## Sc3InN4 (Pm-3m, cubic)
r2SCAN meta-GGA results
total magnetic moment per formula unit: 0.00 μB

## HgBr2 (Pa-3, cubic)
r2SCAN+rVV10 results
net moment: 0.00 μB/formula unit

## TaVO4 (Pmc21, orthorhombic)
r2SCAN-L results
remark: another spin order may be lower
magnetic moment: 2.00 μB per formula unit

## TiRhGe (Pnma)
r2SCAN meta-GGA results
magnetic moment per formula unit: 0.00 μB